First-principles data

* TaVSi (P4/nmm): PBEsol volume of the conventional unit cell 86.36 Å³, number of formula units Z 2, volume per atom 14.39 Å³
* Sc3Sn3Si2 (P-62m): PET-OMat-S (machine-learned potential) unit cell volume (8 atoms) 170.8 Å³
* Cu2Au3Ge (#65): HSE06 (remark: doubtful: it relaxed to a cell whose proportions differ from the given one's by over 8%) volume of the conventional unit cell (Z = 2) 188.5 Å³
* SnSiO4 (#65): SevenNet-l3i5 (machine-learned potential) cell volume V 121.8 Å³, number of formula units Z 2
* Pa2NiC2 (#139): r2SCAN unit cell volume (10 atoms) 153.5 Å³
* PbAl2O4 (#40): r2SCAN volume of the unit cell (Z = 4) 398.2 Å³
* HfTiO4 (I41/a): PET-MAD-S 1.6 (machine-learned potential) volume of the unit cell (24 atoms) 254.4 Å³
* W: PBE volume of the conventional unit cell 32.23 Å³, number of atoms in the cell 2, volume per atom 16.11 Å³